Calculated properties

CuIr2 [No. 164] by LDA → mean atomic volume 13 A^3/atom
As4La5N [No. 79] by r²SCAN+rVV10 → mean atomic volume 27 A^3/atom
In3Se2Te [No. 185] by r²SCAN+rVV10 → mean atomic volume 32 A^3/atom
As2CsFe2 [No. 139] by r²SCAN → mean atomic volume 24 A^3/atom
AsLiO6Te [No. 163] by r²SCAN → mean atomic volume 11 A^3/atom
AcMn2P2 [No. 139] by r²SCAN → mean atomic volume 20 A^3/atom
La10O3Sn4 [No. 139] by r²SCAN → mean atomic volume 27 A^3/atom
Ca8Mg4Sr [No. 139] by r²SCAN → mean atomic volume 37 A^3/atom